PBEsol + spin-orbit coupling run on NiAs-type platinum monobismuthide finished: superconducting temperature at other mu star (0.10) = 1.2 K, superconducting temperature at other mu star (0.16) = 0.41 K
DFT (r2SCAN) run on Ta₄N₅ (I4/m, No. 87) finished: superconducting temperature at other mu star (0.10) = 13 K, superconducting temperature at other mu star (0.16) = 9.9 K
DFT (r2SCAN) run on Pd₄Se (P4̄2₁c, No. 114) finished: superconducting temperature at other mu star (0.10) = 0.00 K, superconducting temperature at other mu star (0.16) = 0.00 K
PBEsol + spin-orbit coupling run on BaIrP (P2₁3, No. 198) finished: superconducting temperature at other mu star (0.10) = 0.39 K, superconducting temperature at other mu star (0.16) = 0.00 K
DFT (r2SCAN) run on Sr₃Al₂Si₂ (Immm, No. 71) finished: superconducting temperature at other mu star (0.10) = 0.00 K, superconducting temperature at other mu star (0.16) = 0.00 K
DFT (r2SCAN) run on L21 Ni₂TiIn finished: superconducting temperature at other mu star (0.10) = 3.3 K, superconducting temperature at other mu star (0.16) = 1.6 K
PBEsol + spin-orbit coupling run on Nb6AlTe (Pm-3) finished: superconducting temperature at other mu star (0.10) = 25 K, superconducting temperature at other mu star (0.16) = 19 K